DFT results

crystal	symmetry	functional	remark	result
MnFeGa2	P4/mmm	HISS	doubtful: it relaxed to a cell whose proportions differ from the given one's by over 8%; other calculations of this phase find no net moment	net magnetic moment 6.54 μB per formula unit
Lu2O2IBr	Pmma	HSEsol	-	magnetic moment per formula unit 0.00 μB
Li2SrTiO4	I4mm	r2SCANh	-	net magnetic moment 0.00 μB/formula unit
Cu8Ga7TaO16	P1	DFT-r2SCAN	-	total spin moment per formula unit 0.00 μB
Y2Cu2Ge3	Cmcm	r2SCAN+rVV10	-	total magnetic moment 0.00 μB per formula unit
BaEu3H4Cl4	I4mm	PBEsol+SOC	another spin order may be lower	magnetic moment 20.88 μB/formula unit
CuSO4	C2/c	DFT-r2SCAN	-	magnetic moment 0.00 μB/formula unit
YbIr6Si4	P-6m2	DFT-r2SCAN	-	total magnetic moment per formula unit 0.00 μB
CaPt2P2	I4/mmm	DFT-r2SCAN	-	total spin moment per formula unit 0.00 μB
MnPtAu	Imm2	DFT-r2SCAN	-	magnetic moment per formula unit 0.00 μB
FeIn3Ti2O10	P21	r2SCAN+U	-	net magnetic moment 0.00 μB/formula unit
TeSO6	C2/m	DFT-r2SCAN	-	M_tot 0.00 μB per formula unit